Computed values

We ran derived from a search for surface states (r2SCAN+rVV10) on HgCd4S5 (R3m) (remark: may differ on a face or cut of like energy) and found that its surface band gap as a percentage of the bulk gap at the semi-local level is 100 %.